At the DFT-r2SCAN level, YPd<sub>4</sub>ZnAl<sub>2</sub> [R-3m] shows an absorption cross section per unit volume of a small sphere in water from 400 to 700 nm of 32 μm²/μm³ and an absorption cross section per unit volume of a small sphere in water from 700 to 1350 nm of 3.1 μm²/μm³.